DFT results

| Formula | Symmetry | Theory | Result |
|---|---|---|---|
| Ti5Au | C2/m, monoclinic | PBEsol | volume of the conventional unit cell (Z = 2) 195.0 Å³; volume per atom 16.25 Å³ |
| Zn4Si3GeO12 | R3 | PBEsol | volume of the conventional unit cell (hexagonal axes) 521.6 Å³; number of atoms in the cell 60 |